First-principles data

Within r2SCAN+rVV10 shifted to the HSE06 gap, C21H34O4SSi [P1] is found to have a n(589 nm) at 22° from c of 1.60, a refractive index at 589 nm in a direction 29° from the b axis of 1.69 and a refractive index at 589 nm in a direction 48° from the a axis of 1.73. Within r2SCAN, IrPt2W [I-4m2] is found to have a volume per atom of 14.9 Å3/atom.